{"formula": "Na₃(CO₃)F", "sg": "R3̄c", "xc": "HSE06", "calculated Eg^dir [eV]": 6.35, "calculated Eg^SOC [eV]": 6.35}